Computed values

[r2SCAN+rVV10] Bi5GaBa2 (space group I4mm): principal component of the electric field gradient at the barium site = -3.11 ×10²¹ V/m², barium electric field gradient (EFG) asymmetry parameter = 0.14, magnitude of C_Q(Ba) = 17.8 MHz, frequency of the uppermost Ba NQR line = 8.92 MHz, principal component of the electric field gradient at the gallium site = -0.71 ×10²¹ V/m², gallium electric field gradient (EFG) asymmetry parameter = 0.00
[r2SCAN+rVV10] LiRbCsI3 (space group Cmcm): principal component of the electric field gradient at the cesium site = -2.85 ×10²¹ V/m², cesium electric field gradient (EFG) asymmetry parameter = 0.66, magnitude of C_Q(Cs) = 0.236 MHz, frequency of the uppermost Cs NQR line = 0.048 MHz, principal component of the electric field gradient at the rubidium site = 1.04 ×10²¹ V/m², rubidium electric field gradient (EFG) asymmetry parameter = 0.42
[DFT-r2SCAN] SnInSc (space group Cmcm): principal component of the electric field gradient at the scandium site = 0.19 ×10²¹ V/m², scandium electric field gradient (EFG) asymmetry parameter = 0.40, magnitude of C_Q(Sc) = 1.02 MHz, frequency of the uppermost Sc NQR line = 0.215 MHz, principal component of the electric field gradient at the indium site = 2.33 ×10²¹ V/m², indium electric field gradient (EFG) asymmetry parameter = 0.40
[r2SCAN+U] Sr3Fe2RhO9 (space group P-3m1): principal component of the electric field gradient at the iron site = 1.31 ×10²¹ V/m², iron electric field gradient (EFG) asymmetry parameter = 0.00, principal component of the electric field gradient at the rhodium site = 0.40 ×10²¹ V/m², rhodium electric field gradient (EFG) asymmetry parameter = 0.00
[r2SCAN+rVV10] Bi2Sc3Te (space group Fddd): principal component of the electric field gradient at the tellurium site = -0.64 ×10²¹ V/m², tellurium electric field gradient (EFG) asymmetry parameter = 0.12
[r2SCAN+rVV10] TlLiSe2 (space group I-42d): principal component of the electric field gradient at the lithium site = 0.008 ×10²¹ V/m², lithium electric field gradient (EFG) asymmetry parameter = 0.00, magnitude of C_Q(Li) = 0.0080 MHz, frequency of the uppermost Li NQR line = 0.004 MHz, principal component of the electric field gradient at the thallium site = 0.40 ×10²¹ V/m², thallium electric field gradient (EFG) asymmetry parameter = 0.00
[DFT-r2SCAN] In4HfSc3 (space group Pmma): principal component of the electric field gradient at the hafnium site = 6.84 ×10²¹ V/m², hafnium electric field gradient (EFG) asymmetry parameter = 0.05, magnitude of C_Q(Hf) = 558 MHz, frequency of the uppermost Hf NQR line = 119 MHz
[r2SCAN+rVV10] Cd2PbCs2S4 (space group C2/m): principal component of the electric field gradient at the cesium site = -3.86 ×10²¹ V/m², cesium electric field gradient (EFG) asymmetry parameter = 0.32, magnitude of C_Q(Cs) = 0.321 MHz, frequency of the uppermost Cs NQR line = 0.068 MHz, principal component of the electric field gradient at the lead site = 30.5 ×10²¹ V/m², lead electric field gradient (EFG) asymmetry parameter = 0.07
[r2SCAN+U] CaFeP2O7 (space group P-1): principal component of the electric field gradient at the calcium site = 3.86 ×10²¹ V/m², calcium electric field gradient (EFG) asymmetry parameter = 0.37, magnitude of C_Q(Ca) = 3.81 MHz, frequency of the uppermost Ca NQR line = 0.805 MHz, principal component of the electric field gradient at the iron site = 17.7 ×10²¹ V/m², iron electric field gradient (EFG) asymmetry parameter = 0.33
[DFT-r2SCAN] Cr4CoCuS8 (space group F-43m): principal component of the electric field gradient at the copper site = 0.00 ×10²¹ V/m², principal component of the electric field gradient at the cobalt site = 0.00 ×10²¹ V/m², principal component of the electric field gradient at the chromium site = -0.43 ×10²¹ V/m², chromium electric field gradient (EFG) asymmetry parameter = 0.00, magnitude of C_Q(Cr) = 1.55 MHz, frequency of the uppermost Cr NQR line = 0.776 MHz
[r2SCAN+U] CoMn5P6O24 (space group P1): principal component of the electric field gradient at the cobalt site = -17.5 ×10²¹ V/m², cobalt electric field gradient (EFG) asymmetry parameter = 0.97, magnitude of C_Q(Co) = 177 MHz, frequency of the uppermost Co NQR line = 34.1 MHz
[DFT-r2SCAN] Al2CuY6 (space group P4_2/mnm): principal component of the electric field gradient at the copper site = 0.71 ×10²¹ V/m², copper electric field gradient (EFG) asymmetry parameter = 0.94, magnitude of C_Q(Cu) = 3.80 MHz, frequency of the uppermost Cu NQR line = 2.16 MHz, principal component of the electric field gradient at the aluminum site = -0.61 ×10²¹ V/m², aluminum electric field gradient (EFG) asymmetry parameter = 0.04
[DFT-r2SCAN] RuVTa (space group P4/nmm): principal component of the electric field gradient at the tantalum site = 8.99 ×10²¹ V/m², tantalum electric field gradient (EFG) asymmetry parameter = 0.00, magnitude of C_Q(Ta) = 689 MHz, frequency of the uppermost Ta NQR line = 148 MHz, principal component of the electric field gradient at the vanadium site = 0.13 ×10²¹ V/m², vanadium electric field gradient (EFG) asymmetry parameter = 0.00
[DFT-r2SCAN] SnGaAg2S4 (space group I-4): principal component of the electric field gradient at the sulfur site = -7.21 ×10²¹ V/m², sulfur electric field gradient (EFG) asymmetry parameter = 0.90, magnitude of C_Q(S) = 12.1 MHz, frequency of the uppermost S NQR line = 6.82 MHz
[r2SCAN+rVV10] thallium metaniobate (space group R-3): principal component of the electric field gradient at the thallium site = -4.09 ×10²¹ V/m², thallium electric field gradient (EFG) asymmetry parameter = 0.00, principal component of the electric field gradient at the niobium site = 1.04 ×10²¹ V/m², niobium electric field gradient (EFG) asymmetry parameter = 0.00, magnitude of C_Q(Nb) = 8.05 MHz, frequency of the uppermost Nb NQR line = 1.34 MHz
[DFT-r2SCAN] Ca4N2ClF (space group R-3m): principal component of the electric field gradient at the nitrogen site = 1.33 ×10²¹ V/m², nitrogen electric field gradient (EFG) asymmetry parameter = 0.00, magnitude of C_Q(N) = 0.656 MHz, frequency of the uppermost N NQR line = 0.492 MHz, principal component of the electric field gradient at the chlorine site = 3.27 ×10²¹ V/m², chlorine electric field gradient (EFG) asymmetry parameter = 0.00
[r2SCAN+rVV10] Y2IrTe (space group R3m): principal component of the electric field gradient at the tellurium site = 16.3 ×10²¹ V/m², tellurium electric field gradient (EFG) asymmetry parameter = 0.00
[DFT-r2SCAN] AlCo2Y2 (space group Immm): principal component of the electric field gradient at the yttrium site = 8.06 ×10²¹ V/m², yttrium electric field gradient (EFG) asymmetry parameter = 0.88, principal component of the electric field gradient at the cobalt site = -3.72 ×10²¹ V/m², cobalt electric field gradient (EFG) asymmetry parameter = 0.42, magnitude of C_Q(Co) = 37.8 MHz, frequency of the uppermost Co NQR line = 7.94 MHz
[DFT-r2SCAN] FeSc3Si3 (space group C2/m): principal component of the electric field gradient at the iron site = 2.91 ×10²¹ V/m², iron electric field gradient (EFG) asymmetry parameter = 0.04
[DFT-r2SCAN] USc3Li4Se8 (space group R-3m): principal component of the electric field gradient at the scandium site = 0.44 ×10²¹ V/m², scandium electric field gradient (EFG) asymmetry parameter = 0.97, magnitude of C_Q(Sc) = 2.34 MHz, frequency of the uppermost Sc NQR line = 0.451 MHz
[DFT-r2SCAN] RhNa2KF6 (space group P2_1/c): principal component of the electric field gradient at the potassium site = -4.24 ×10²¹ V/m², potassium electric field gradient (EFG) asymmetry parameter = 0.34, magnitude of C_Q(K) = 6.19 MHz, frequency of the uppermost K NQR line = 3.15 MHz, principal component of the electric field gradient at the sodium site = -0.86 ×10²¹ V/m², sodium electric field gradient (EFG) asymmetry parameter = 0.37
[r2SCAN+U] Cd2Fe3O8 (space group C2): principal component of the electric field gradient at the cadmium site = -5.82 ×10²¹ V/m², cadmium electric field gradient (EFG) asymmetry parameter = 0.89
[DFT-r2SCAN] InAu2Pd5Ca2 (space group P4/mbm): principal component of the electric field gradient at the calcium site = -2.22 ×10²¹ V/m², calcium electric field gradient (EFG) asymmetry parameter = 0.12, magnitude of C_Q(Ca) = 2.19 MHz, frequency of the uppermost Ca NQR line = 0.468 MHz, principal component of the electric field gradient at the indium site = -11.5 ×10²¹ V/m², indium electric field gradient (EFG) asymmetry parameter = 0.00
[DFT-r2SCAN] Tm4O7BCl (space group P2_1/c): principal component of the electric field gradient at the boron site = 2.83 ×10²¹ V/m², boron electric field gradient (EFG) asymmetry parameter = 0.06, magnitude of C_Q(B) = 2.78 MHz, frequency of the uppermost B NQR line = 1.39 MHz, principal component of the electric field gradient at the chlorine site = 3.66 ×10²¹ V/m², chlorine electric field gradient (EFG) asymmetry parameter = 0.33